{"formula": "YGa", "sg": "Cmcm", "xc": "r2SCAN", "interband ε2 (3 eV)": 9.8, "interband ε2 (5 eV)": 11}
{"formula": "Sb2Te3", "sg": "Fdd2, No. 43", "xc": "r2SCAN+rVV10", "interband ε2 (0.5 eV)": 26, "interband ε2 (0.75 eV)": 44, "interband ε2 (1 eV)": 49, "interband ε2 (1.25 eV)": 36, "interband ε2 (1.5 eV)": 39, "interband ε2 (2 eV)": 35}
{"formula": "Y3In2Al", "sg": "Cmmm, No. 65", "xc": "r2SCAN", "interband ε2 (0.5 eV)": 9.2, "interband ε2 (0.75 eV)": 14, "interband ε2 (1 eV)": 29, "interband ε2 (1.25 eV)": 43, "interband ε2 (1.5 eV)": 37, "interband ε2 (2 eV)": 26}
{"formula": "BaRhIn", "sg": "P2_1/c, No. 14", "xc": "r2SCAN", "interband ε2 (0.5 eV)": 69, "interband ε2 (0.75 eV)": 31, "interband ε2 (1 eV)": 21, "interband ε2 (1.25 eV)": 16, "interband ε2 (1.5 eV)": 14, "interband ε2 (2 eV)": 14}
{"formula": "V12WSi3", "sg": "Pmmm, No. 47", "xc": "r2SCAN", "interband ε2 (0.5 eV)": 134, "interband ε2 (0.75 eV)": 85, "interband ε2 (1 eV)": 66, "interband ε2 (1.25 eV)": 50, "interband ε2 (1.5 eV)": 39, "interband ε2 (2 eV)": 29}
{"formula": "Sc6RuP2", "sg": "P-62m, No. 189", "xc": "r2SCAN", "interband ε2 (0.5 eV)": 50, "interband ε2 (0.75 eV)": 43, "interband ε2 (1 eV)": 26, "interband ε2 (1.25 eV)": 26, "interband ε2 (1.5 eV)": 25, "interband ε2 (2 eV)": 11}
{"formula": "BaAuSb3", "sg": "P2_1/m, No. 11", "xc": "r2SCAN+rVV10", "interband ε2 (3 eV)": 15, "interband ε2 (5 eV)": 6.7}
{"formula": "CaPd5Bi2", "sg": "I4/mmm, No. 139", "xc": "r2SCAN", "interband ε2 (3 eV)": 10, "interband ε2 (5 eV)": 6.8}
{"formula": "La2RuIr3Ge4", "sg": "P-4m2, No. 115", "xc": "r2SCAN", "interband ε2 (3 eV)": 12, "interband ε2 (5 eV)": 9.4}
{"formula": "YCoC", "sg": "P4/mmm", "xc": "r2SCAN", "interband ε2 (3 eV)": 9.6, "interband ε2 (5 eV)": 4.5}
{"formula": "PdAu8Sn2", "sg": "Immm, No. 71", "xc": "r2SCAN", "interband ε2 (0.5 eV)": 147, "interband ε2 (0.75 eV)": 69, "interband ε2 (1 eV)": 40, "interband ε2 (1.25 eV)": 30, "interband ε2 (1.5 eV)": 19, "interband ε2 (2 eV)": 15}
{"formula": "NbMnRuIr", "sg": "F-43m", "xc": "r2SCAN", "interband ε2 (0.5 eV)": 50, "interband ε2 (0.75 eV)": 39, "interband ε2 (1 eV)": 32, "interband ε2 (1.25 eV)": 36, "interband ε2 (1.5 eV)": 23, "interband ε2 (2 eV)": 29}